First-principles data

Formula & Space group & Theory & S$_{vib}$(50 K) [J/(mol K)] & S$_{vib}$(100 K) [J/(mol K)] & S$_{vib}$(200 K) [J/(mol K)] & S$_{vib}$(298 K) [J/(mol K)] & S$_{vib}$(600 K) [J/(mol K)] & S$_{vib}$(1000 K) [J/(mol K)] & experimental value \\
\hline
marcasite-type FeP2 & Pnnm & DFT-r2SCAN & 0.6 & 6.6 & 28.5 & 50.1 & 96.3 & 133.2 & - \\
CaF2-type NiSi$_2$ & - & DFT-r2SCAN & 2.4 & 12.0 & 39.3 & 62.7 & 110.7 & 147.9 & standard entropy = 65.3 J/(mol K) (298 K) \\
RuBe2 & P63/mmc & DFT-r2SCAN & 1.8 & 9.9 & 30.0 & 48.9 & 92.4 & 128.4 & - \\
cesium hexachlorocerate(IV) (Cs2CeCl6) & P3̄m1 & r2SCAN+rVV10 & 83.7 & 184.5 & 317.7 & 402.3 & 555.3 & 669.6 & - \\
MnAs$_2$O$_6$ & P$\bar{3}$1m & r2SCAN+U & 5.4 & 27.0 & 81.9 & 135.9 & 262.8 & 369.9 & - \\
BaSr$_2$Te$_3$ & P$\bar{3}$m1 & r2SCAN+rVV10 & 51.0 & 127.2 & 222.6 & 280.2 & 384.0 & 460.2 & - \\
CaZn$_2$Sb$_2$ & P$\bar{3}$m1 & r2SCAN+rVV10 & 31.5 & 83.5 & 157.5 & 204.5 & 290.5 & 353.5 & - \\
Hf2ZrNi4Bi2Sb2 & I-42m & DFT-r2SCAN & 38 & 129 & 279 & 381 & 566 & 706 & - \\
ZnBe$_3$Se$_4$ & P$\bar{4}$3m & DFT-r2SCAN & 16.0 & 58.4 & 138.4 & 200.8 & 327.2 & 426.4 & - \\
BaZn(SeO$_3$)$_2$ & P2$_1$/c & DFT-r2SCAN & 35 & 95 & 190 & 262 & 413 & 534 & - \\
La$_2$MnZnAs$_2$O$_2$ & P$\bar{4}$m2 & DFT-r2SCAN & 24.8 & 82.4 & 180.0 & 249.6 & 381.6 & 482.4 & - \\
Na2C2O4N8·3H2O & C2 & DFT-r2SCAN & 40 & 120 & 262 & 382 & 660 & 912 & - \\
TlTbTe$_2$ & R$\bar{3}$m & r2SCAN+rVV10 & 46.8 & 100.4 & 164.8 & 204.0 & 273.2 & 324.0 & - \\
RbBa$_2$(N$_3$)$_5$ & P2/c & DFT-r2SCAN & 59 & 167 & 335 & 452 & 691 & 891 & - \\
LaSc3S6 & P21/m & DFT-r2SCAN & 17 & 73 & 189 & 276 & 441 & 567 & - \\
Rh$_3$Te$_4$ & C2/m & DFT-r2SCAN & 35.0 & 105.0 & 207.9 & 274.4 & 394.1 & 483.0 & - \\
Zr$_2$TiS$_6$ & C2/m & r2SCAN+rVV10 & 23.4 & 72.9 & 174.6 & 250.2 & 398.7 & 511.2 & - \\
Na$_3$Al(HPO$_4$)(PO$_4$)(OH) & C2/m & DFT-r2SCAN & 19 & 66 & 175 & 269 & 488 & 678 & - \\
MnRhTiSe$_4$ & Cm & DFT-r2SCAN & 25.9 & 85.4 & 181.3 & 245.7 & 364.0 & 452.2 & - \\
Au$_3$TaTe$_4$ & P$\bar{4}$3m & r2SCAN+rVV10 & 84.0 & 176.0 & 298.4 & 375.2 & 512.0 & 613.6 & - \\
Sr$_3$SmRhO$_6$ & R$\bar{3}$c & DFT-r2SCAN & 16 & 68 & 174 & 258 & 432 & 569 & - \\
Mg3Ir3Si8 & F-43m & DFT-r2SCAN & 18 & 87 & 234 & 349 & 577 & 750 & - \\
BaCa$_2$P$_2$ & P$\bar{3}$m1 & r2SCAN+rVV10 & 18.5 & 57.5 & 123.0 & 168.5 & 252.5 & 315.5 & - \\
LiScPdGe & F$\bar{4}$3m & DFT-r2SCAN & 9.2 & 34.4 & 81.2 & 115.6 & 181.2 & 231.6 & - \\